DFT results

compound	symmetry	theory	result
Cs2PdICl3	Amm2	r2SCAN+rVV10 shifted to the HSE06 gap	calculated energy difference ΔE (absorption onset minus band gap) 0.62 eV; threshold energy for direct absorption of 10 per micrometer 3.45 eV; absorption coefficient at 589 nm from direct transitions 0.00 per μm; maximum theoretical PV efficiency for a 0.5-micrometer-thick absorber (direct absorption only) 3.0 %
InUBr5	C2/c	r2SCAN+U shifted to the HSE06 gap	calculated energy difference ΔE (absorption onset minus band gap) 0.09 eV; absorption coefficient at 589 nm from direct transitions 0.00 per μm; maximum theoretical PV efficiency for a 0.5-micrometer-thick absorber (direct absorption only) 8.1 %